orthorhombic HfZr2Ti3Sn3 (Amm2) / DFT-r2SCAN / volume of the unit cell: 372.9 Å³ / number of formula units Z: 2 / volume per atom: 20.72 Å³
monoclinic Te2SeSO8 (Cm) / DFT-PBEsol / volume of the unit cell: 364.4 Å³ / number of formula units Z: 2
Sr3Ca3SeTeS4 (C2) / DFT-PBEsol / volume of the unit cell (Z = 4): 1274 Å³ / volume per atom: 26.53 Å³
monoclinic MgSn3O4 (Pm) / DFT-PBEsol / volume of the unit cell: 151.7 Å³ / number of atoms in the cell: 8 / volume per atom: 18.96 Å³
SrMg2Ge2O7 (Cmcm) / DFT-r2SCAN / volume of the unit cell (48 atoms): 694.6 Å³ / volume per atom: 14.47 Å³
tetragonal Pb4Ga (I4/mmm) / PET-MAD-S 1.6 (machine-learned potential) / volume of the unit cell: 290.1 Å³ / number of atoms in the cell: 10
tetragonal CaZrNi2 (P4/mmm) / DFT-r2SCAN / volume of the unit cell (Z = 1): 73.20 Å³ / volume per atom: 18.30 Å³
orthorhombic Ba2ZrTiO6 (Pmm2) / rigid-ion Morse (force field) (remark: doubtful) / volume of the unit cell: 138.5 Å³ / number of formula units Z: 1
tetragonal Rb2ReI6 (I4/m) / r2SCAN+rVV10 / volume of the unit cell: 712.1 Å³ / number of formula units Z: 2 / volume per atom: 39.56 Å³
orthorhombic ordered Ti4Zn0.5Cd0.5 (Cmmm) / optPBE-vdW / volume of the unit cell: 346.4 Å³ / number of atoms in the cell: 20 / volume per atom: 17.32 Å³
monoclinic Ba2NiH6 (C2/m) / r2SCAN+rVV10 / volume of the unit cell: 260.5 Å³ / number of atoms in the cell: 18 / volume per atom: 14.47 Å³
Ba4Ti3Se10 (I4/mmm) / DFT-HSE06 / volume of the unit cell: 914.8 Å³ / number of formula units Z: 2
triclinic Li2AgAuP4 (P1) / PET-MAD-S 1.6 (machine-learned potential) / volume of the unit cell: 145.0 Å³ / number of formula units Z: 1 / volume per atom: 18.12 Å³
tetragonal KNa3Ga6 (I4mm) / DFT (LDA) / volume of the unit cell: 457.5 Å³ / number of formula units Z: 2 / volume per atom: 22.88 Å³
monoclinic K2GeSeTe (P21/m) / PET-MAD-S 1.6 (machine-learned potential) / volume of the unit cell: 359.1 Å³ / number of atoms in the cell: 10
monoclinic Pr2SnSi2S8 (Cc) / DFT-r2SCAN / volume of the unit cell: 1276 Å³ / number of atoms in the cell: 52
ScMn6AlGe5 (P-6m2) / DFT-r2SCAN / volume of the unit cell: 185.9 Å³ / number of atoms in the cell: 13
trigonal Y3ScIn4Al4N12 (P3m1) / DFT-PBEsol / volume of the unit cell (24 atoms): 275.8 Å³
orthorhombic La3Cu2Te7 (Ama2) / r2SCAN+rVV10 / volume of the unit cell (Z = 4): 1482 Å³
2H-cadmium diiodide / PBE+D3(BJ) / volume of the unit cell: 106.2 Å³ / number of atoms in the cell: 3
orthorhombic Ta2MoW3 (Cmmm) / SOGGA11 / volume of the unit cell: 200.5 Å³ / number of formula units Z: 2 / volume per atom: 16.71 Å³
Zr3VCo2 (Fmm2) / MACE-MPA-0 (machine-learned potential) / volume of the unit cell (Z = 4): 411.9 Å³ / volume per atom: 17.16 Å³
orthorhombic boron monophosphide (Fmm2) / DFT (LDA) / volume of the unit cell (8 atoms): 127.6 Å³
monoclinic Li16Fe8CrB7O32 (C2) / DFT-HSE06 / volume of the unit cell: 1230 Å³ / number of formula units Z: 2